Within DFT-r2SCAN, Zr3CTe3 (P21/m) is found to have a free-carrier plasma frequency of 2.04 eV, a Fermi-surface rms average of vF of 3.80 ×10⁵ m/s, a ρλ of 49.2 ×10⁻¹⁶ Ω m², an ωp,min of 0.57 eV, a largest intraband plasma frequency of 3.32 eV and a product of resistivity and electron mean free path along the most favourable axis of 19.7 ×10⁻¹⁶ Ω m².
VMn6O12 (R-3) was studied in r2SCAN+U, where its free-carrier plasma frequency equals 0.96 eV, its Fermi-surface rms average of vF equals 1.06 ×10⁵ m/s, its ρλ equals 63.0 ×10⁻¹⁶ Ω m², its ωp,min equals 0.95 eV, its largest intraband plasma frequency equals 0.96 eV and its product of resistivity and electron mean free path along the most favourable axis equals 62.7 ×10⁻¹⁶ Ω m².
CuNi2Y5 (I4/mcm) was studied in DFT-r2SCAN, where its free-carrier plasma frequency equals 2.31 eV, its Fermi-surface rms average of vF equals 2.10 ×10⁵ m/s, its ρλ equals 21.2 ×10⁻¹⁶ Ω m², its ωp,min equals 2.26 eV, its largest intraband plasma frequency equals 2.39 eV and its product of resistivity and electron mean free path along the most favourable axis equals 19.4 ×10⁻¹⁶ Ω m².
Within DFT-r2SCAN, AgPd8Mg2 (C2/m) is found to have a free-carrier plasma frequency of 3.80 eV, a Fermi-surface rms average of vF of 3.61 ×10⁵ m/s, a ρλ of 15.2 ×10⁻¹⁶ Ω m², an ωp,min of 3.58 eV, a largest intraband plasma frequency of 3.92 eV and a product of resistivity and electron mean free path along the most favourable axis of 13.7 ×10⁻¹⁶ Ω m².